First-principles data

DFT-HSE06 run on zinc-blende gallium arsenide, defect pair of a carbon-for-arsenic substitution and a copper-for-gallium substitution (remark: C_As–Cu_Ga(0) may not be converged) finished: pairing energy (energy cost of separating the pair) for Fermi energy at the valence band edge = -0.26 eV, pairing energy (energy cost of separating the pair) for neutral pair from neutral constituents = -0.26 eV
DFT-r2SCAN run on monoclinic La2IrSn2 [C2/m] finished: bare conduction-electron plasma energy E_p = 2.36 eV, lowest of the three principal unscreened plasma energies = 1.97 eV, lowest bulk plasmon energy = 12.98 eV, solar-weighted absorptance of an optically thick sample = 51 %, visible light transmittance of a 10 nm film = 26 %, spectral width of the hyperbolic regime = 0.00 eV